r²SCAN run on Hf₄N₃ (#160), isolated Dy impurity finished: solution energy of Dy relative to its pure element = -0.25 eV, E_sol(Dy) at the solubility limit = 0.49 eV, relaxation volume of the Dy solute = 5.1 Å³